Simulation summary

## WPt6Ag [No. 123]
DFT (r2SCAN) results
(Vxx − Vyy)/Vzz at the W site: 0.00
electric field gradient (EFG) Vzz at silver nuclei: 4.19 ×10²¹ V/m²
(Vxx − Vyy)/Vzz at the Ag site: 0.00

## Ba4VN4 [No. 2], conduction electrons
r2SCAN+SOC results
remark: The undoped crystal's own electrons and holes change the coefficient by 10 μV/K or more up to 10¹⁹ per cm³ at 300 K, up to 10²⁰ at 600 K and up to 10²¹ at 900 K, and the second set's often at heavier doping and lower temperature too. Those values hang on the gap, and on giving electrons and holes the same relaxation time. r2SCAN usually makes a gap too narrow. HSE06 gives these bands a gap of 0.36 eV
max. power factor/τ (T = 300 K): 9.1 ×10¹⁰ W/(m K² s)
max. power factor/τ (T = 600 K): 17 ×10¹⁰ W/(m K² s)
max. power factor/τ (T = 900 K): 17 ×10¹⁰ W/(m K² s)

## Cs2Fe2IBr5 [No. 8]
SCAN+rVV10 results
largest local spin magnetic moment μ_spin: 3.434 μB

## Na3Y2AcS6 [No. 12]
DFT (r2SCAN) results
energy above the convex hull: 20 meV per atom
cohesive energy Ec: 4.84 eV per atom
mass density: 3.79 g/cm³
energy of formation including the spin-orbit interaction: -2.115 eV per atom

## AgS2 [No. 205]
r2SCAN+rVV10 results
G-modulus: 23 GPa
elastic modulus: 62 GPa

## Hg4Te3Se [Pmn21]
HSE06+SOC results
intrinsic a-axis conductivity normalised by the relaxation time τ at room temperature: 0.56 ×10¹⁸ per Ω m s
intrinsic a-axis conductivity normalised by the relaxation time τ at 600 K: 1.5 ×10¹⁸ per Ω m s
intrinsic a-axis conductivity normalised by the relaxation time τ at 900 K: 2.7 ×10¹⁸ per Ω m s
intrinsic σ/τ along b at room temperature: 0.50 ×10¹⁸ per Ω m s
intrinsic σ/τ along b at 600 K: 1.4 ×10¹⁸ per Ω m s
intrinsic σ/τ along b at 900 K: 2.6 ×10¹⁸ per Ω m s

## CdGa4Bi4Te [R3m]
MACE-MPA-0 (machine-learned potential) results
G_VRH: 15.54 GPa
E_Hill: 41.24 GPa
c11: 65.93 GPa
c12: 28.69 GPa
c13: 24.81 GPa
c33: 68.66 GPa

## CdZrN2 [No. 166]
AM05 results
lowest optical-branch frequency at the BZ center (negative for an imaginary mode): 71.44 1/cm

## ZnHgSSe [No. 156]
Stillinger-Weber (force field) results
lowest optical-branch frequency at the BZ center (negative for an imaginary mode): 68.92 1/cm

## A-lanthanum sesquioxide, substitutional Zr on the La site (Zr_La)
hybrid DFT (HSE06) results
remark: shallow levels aren't counted
highest stable charge state q_max: 1 e
most negative thermodynamically stable charge state: -1 e

## Cs2Rb3TlBr6 [No. 12]
hybrid DFT (HSE06) results
calculated Eg (direct): 4.83 eV
calculated band gap including spin-orbit coupling: 4.49 eV
calculated minimum vertical band gap in the presence of SOC: 4.50 eV

## C12H10Cl2N2O4Pd [No. 2]
r2SCAN+rVV10 results
m*_DOS (electrons): 7.7 m_0
conduction band effective density of states Nc at room temperature: 5.3e+20 per cm³
spacing of the two lowest CBs: 0.06 eV
effective mass of holes: 4.4 m_0
m*_DOS,h: 5.4 m_0
NV (300 K): 3.2e+20 per cm³

## Zr8VSn2 [Immm]
DFT (r2SCAN) results
Zr 4d PDOS at EF (states/eV/Zr atom): 0.89
V 3d PDOS at EF (states/eV/V atom): 0.54
Sn 5s PDOS at EF (states/eV/Sn atom): 0.020
Sn 5p PDOS at EF (states/eV/Sn atom): 0.17

## PdSn [Pnma]
DFT (r2SCAN) results
DOS at EF: 0.25 per eV per atom

## ZrPd4Sb [Cmmm]
DFT (r2SCAN) results
volume-specific absorption cross-section σ_abs/V of a small sphere in H₂O (400–700 nm): 12 μm²/μm³
volume-specific absorption cross-section σ_abs/V of a small sphere in H₂O (700–1350 nm): 5.2 μm²/μm³

## YMnNiGe2 [No. 22]
DFT-PBEsol results
average volume per atom: 16 Å³/atom